Compound & Symmetry & System & lab value & Method & Result \\
\hline
Y$_{4}$AlSi$_{4}$ & C2/m & - & - & r²SCAN & energy above hull (E$_{hull}$) 6 meV per atom; E$_{coh}$ 5.13 eV/atom; DOS(E$_{F}$) 0.45 per eV per atom; unrenormalized Sommerfeld coefficient γ$_{0}$ 9.45 mJ/(mol K²); mass density 4.35 g cm⁻³ \\
Mo$_{3}$B$_{2}$ & P4/mbm & - & - & r²SCAN & C$_{v}$(50 K) 11.0 J/(mol K); C$_{v}$(100 K) 42.0 J/(mol K); C$_{v}$(200 K) 80.0 J/(mol K); C$_{v}$(298 K) 99.0 J/(mol K); C$_{v}$(600 K) 117.0 J/(mol K); C$_{v}$(1000 K) 122.0 J/(mol K) \\
Zr$_{3}$Co$_{4}$Ge$_{2}$Si$_{2}$ & Immm & - & - & r²SCAN & energy above hull (E$_{hull}$) 0.0 meV per atom; E$_{coh}$ 5.55 eV/atom; DOS(E$_{F}$) 0.41 per eV per atom; unrenormalized Sommerfeld coefficient γ$_{0}$ 10.7 mJ/(mol K²); mass density 7.39 g cm⁻³ \\
Y$_{3}$Al$_{5}$S$_{12}$ & Ia-3d & - & - & r²SCAN & lattice vibrational entropy at 50 K 30 J/(mol K); lattice vibrational entropy at 100 K 130 J/(mol K); lattice vibrational entropy at 200 K 340 J/(mol K); lattice vibrational entropy at 298 K 502 J/(mol K); lattice vibrational entropy at 600 K 826 J/(mol K); lattice vibrational entropy at 1000 K 1074 J/(mol K) \\
V$_{2}$Se & P4/nmm & on the lattice of Ta2Se & - & PBEsol+DMFT & Sommerfeld constant 6.015 mJ/(mol K²) \\
Lu2Zn2O5 & Pnnm & - & - & PET-MAD, harmonic, at constant volume, on a structure that the potential relaxed and DFT didn't & constant-volume heat capacity C$_{V}$ at 298 K (MLIP, harmonic approximation) 185.4 J/(mol K) \\
V4NiAuC2 & P-6m2 & - & - & r²SCAN & energy above hull (E$_{hull}$) 83 meV per atom; E$_{coh}$ 5.63 eV/atom; DOS(E$_{F}$) 0.61 per eV per atom; unrenormalized Sommerfeld coefficient γ$_{0}$ 11.52 mJ/(mol K²); mass density 8.66 g cm⁻³; spin-orbit-corrected formation energy per atom -0.390 eV/atom \\
RhInGa & Pnma & - & - & r²SCAN & energy above hull (E$_{hull}$) 25 meV per atom; E$_{coh}$ 4.07 eV/atom; DOS(E$_{F}$) 0.30 per eV per atom; unrenormalized Sommerfeld coefficient γ$_{0}$ 2.10 mJ/(mol K²); mass density 9.44 g cm⁻³ \\
Ba$_{2}$SrPd$_{4}$Bi$_{3}$ & P-4m2 & - & - & r²SCAN+rVV10 & energy above hull (E$_{hull}$) 40 meV per atom; E$_{coh}$ 3.92 eV/atom; DOS(E$_{F}$) 0.46 per eV per atom; unrenormalized Sommerfeld coefficient γ$_{0}$ 10.8 mJ/(mol K²); mass density 8.73 g cm⁻³; spin-orbit-corrected formation energy per atom -0.708 eV/atom \\
TiPd$_{2}$Au & Pmmn & - & - & r²SCAN & energy above hull (E$_{hull}$) 5 meV per atom; E$_{coh}$ 4.65 eV/atom; DOS(E$_{F}$) 0.50 per eV per atom; unrenormalized Sommerfeld coefficient γ$_{0}$ 4.72 mJ/(mol K²); mass density 12.29 g cm⁻³; spin-orbit-corrected formation energy per atom -0.583 eV/atom \\
BaSrGa$_{2}$Si$_{2}$ & P6$_{3}$/mmc & - & - & r²SCAN & energy above hull (E$_{hull}$) 1 meV per atom; E$_{coh}$ 3.70 eV/atom; DOS(E$_{F}$) 0.37 per eV per atom; unrenormalized Sommerfeld coefficient γ$_{0}$ 5.22 mJ/(mol K²); mass density 4.61 g cm⁻³ \\
C$_{4}$H$_{8}$MnN$_{2}$O$_{6}$ & C2/c & - & - & r²SCAN+U+rVV10 & C$_{v}$(50 K) 63 J/(mol K); C$_{v}$(100 K) 136 J/(mol K); C$_{v}$(200 K) 204 J/(mol K); C$_{v}$(298 K) 244 J/(mol K); C$_{v}$(600 K) 344 J/(mol K); C$_{v}$(1000 K) 418 J/(mol K) \\
F6 Na1 Rb2 Rh1 & Fm-3m & - & - & PBEsol & lowest Γ-point phonon frequency excluding acoustic modes (imaginary reported as negative) 67.38 cm^-1; linear CTE α$_{avg}$ (300 K) 26.57 10⁻⁶/K; average Grüneisen parameter at 300 K 1.527; isobaric heat capacity at 300 K 227.5 J/(mol K); S_298.15 307.1 J/(mol K) \\
MgV$_{2}$O$_{5}$ & Cmcm & - & - & r²SCAN+U & C$_{v}$(50 K) 16.8 J/(mol K); C$_{v}$(100 K) 52.0 J/(mol K); C$_{v}$(200 K) 111.2 J/(mol K); C$_{v}$(298 K) 144.0 J/(mol K); C$_{v}$(600 K) 180.8 J/(mol K); C$_{v}$(1000 K) 192.0 J/(mol K) \\
Ti$_{6}$O & P-31c & -2% biaxial strain in the (0001) plane & - & PBEsol+DMFT & Sommerfeld constant 12.012 mJ/(mol K²) \\
TiMnFeSn & F-43m & - & - & r²SCAN & energy above hull (E$_{hull}$) 27 meV per atom; E$_{coh}$ 4.14 eV/atom; DOS(E$_{F}$) 0.43 per eV per atom; unrenormalized Sommerfeld coefficient γ$_{0}$ 4.04 mJ/(mol K²); mass density 7.37 g cm⁻³; spin-orbit-corrected formation energy per atom -0.179 eV/atom \\
Co$_{2}$NiPt & Pmm2 & - & - & r²SCAN & energy above hull (E$_{hull}$) 72 meV per atom; E$_{coh}$ 4.99 eV/atom; DOS(E$_{F}$) 0.89 per eV per atom; unrenormalized Sommerfeld coefficient γ$_{0}$ 8.36 mJ/(mol K²); mass density 12.81 g cm⁻³; spin-orbit-corrected formation energy per atom -0.041 eV/atom \\
mercuric selenide (HgSe) & F-43m & - & standard entropy 99.035 J/(mol K) (sphalerite, 298 K) & a learned potential, harmonic, on a structure that the potential relaxed and DFT didn't & MLIP ratio of the top to the bottom of the first phonon gap (1 if gapless) 1.31; MLIP zero-point energy E$_{ZPE}$ 20.0 meV per atom; vibrational entropy at 298 K from a machine-learning potential 100.4 J/(mol K) \\
YbSe$_{2}$ & P4/nmm & - & - & r²SCAN & energy above hull (E$_{hull}$) 40 meV per atom; E$_{coh}$ 3.93 eV/atom; DOS(E$_{F}$) 1.48 per eV per atom; unrenormalized Sommerfeld coefficient γ$_{0}$ 10.47 mJ/(mol K²); mass density 8.06 g cm⁻³; spin-orbit-corrected formation energy per atom -1.583 eV/atom \\
Ca2Pt2CoNiP4 & C222 & - & - & PBEsol+DMFT & Sommerfeld constant 34.22 mJ/(mol K²) \\
Ca$_{2}$SeTe & P-6m2 & - & - & r²SCAN & lowest Γ-point phonon frequency excluding acoustic modes (imaginary reported as negative) 70.38 cm^-1; linear CTE α$_{avg}$ (300 K) 11.64 10⁻⁶/K; basal-plane linear expansion coefficient α$_{⊥}$ at 300 K 9.606 10⁻⁶/K; linear thermal expansion coefficient parallel to the c axis at 300 K 15.72 10⁻⁶/K; average Grüneisen parameter at 300 K 1.097; isobaric heat capacity at 300 K 96.92 J/(mol K) \\
YAu & Cmcm & - & - & r²SCAN & C$_{v}$(50 K) 26.2 J/(mol K); C$_{v}$(100 K) 41.2 J/(mol K); C$_{v}$(200 K) 47.4 J/(mol K); C$_{v}$(298 K) 48.8 J/(mol K); C$_{v}$(600 K) 49.6 J/(mol K); C$_{v}$(1000 K) 49.8 J/(mol K) \\
Hf3Au4 & I4/mmm & - & - & r²SCAN & energy above hull (E$_{hull}$) 0.0 meV per atom; E$_{coh}$ 5.28 eV/atom; DOS(E$_{F}$) 0.35 per eV per atom; unrenormalized Sommerfeld coefficient γ$_{0}$ 5.74 mJ/(mol K²); mass density 16.63 g cm⁻³; spin-orbit-corrected formation energy per atom -0.631 eV/atom \\
IrNi$_{6}$Ag & P4/mmm & - & - & PBEsol+DMFT & Sommerfeld constant 47.536 mJ/(mol K²) \\